[HSE06+BSE] CsKPtH2 [R3m]: EX (lowest bright state) = 1.859 eV